At the r2SCAN level, Cd(OH)Cl (space group P63mc) (remark: signs depend on the cell's orientation) shows a SHG tensor component d33 of 3.66 pm/V and a SHG tensor component d31 of -0.80 pm/V. At the PBEsol level, monoclinic ordered Sr₀.₇₅Ca₀.₂₅AuAs (space group C2/m) shows a Debye temperature derived from elastic moduli of 237.7 K. According to r2SCAN with spin–orbit coupling, orthorhombic BaCu₂SnSe₄ (space group Ama2) (remark: The undoped crystal's own electrons and holes change the coefficient by 10 μV/K or more up to 10¹⁹ per cm³ at 900 K, and the second set's often at heavier doping and lower temperature too. Those values, of which some even have their sign reversed, hang on the gap, and on giving electrons and holes the same relaxation time. r2SCAN usually makes a gap too narrow) has a ratio of electrical conductivity to relaxation time at 600 K without doping of 0.0030 ×10¹⁸ per Ω m s and a ratio of electrical conductivity to relaxation time at 900 K without doping of 0.068 ×10¹⁸ per Ω m s. At the r2SCAN+rVV10 level, rhombohedral Pd₃IrSe₈ (space group R3̄m) shows a volume-normalized absorption cross section of a small nanosphere in water (400–700 nm) of 17 μm²/μm³ and a volume-normalized absorption cross section of a small nanosphere in water (700–1350 nm) of 5.3 μm²/μm³. According to r2SCAN+rVV10, orthorhombic KInBr₄ (space group Pnna) has a 1D u_rms(K) at 0 K of 0.071 angstrom, a 1D u_rms(In) at 0 K of 0.048 angstrom and a 1D u_rms(Br) at 0 K of 0.061 angstrom. According to r2SCAN, cubic TiS2 (space group Fd-3m) (-2.4% uniaxial strain along [001], other dimensions held) has an avg. NN distance rNN of 2.409 angstrom, a shortest S–neighbor distance in the first coordination shell of 2.409 angstrom and a d_max from S to its first coordination shell of 2.424 angstrom. At the PBEsol level, Tl2Rb2TeSe (space group C2/c) shows a volume per atom of 40.5 Å³/atom. At the r2SCAN+rVV10 level, triclinic C₁₀H₁₀N₂O (space group P1̄) shows a H–N nearest-neighbor distance of 1.03 angstrom, a C–H nearest-neighbor distance of 1.08 angstrom, a C–O nearest-neighbor distance of 1.24 angstrom, a C–N nearest-neighbor distance of 1.29 angstrom and a minimum C–C interatomic distance of 1.38 angstrom.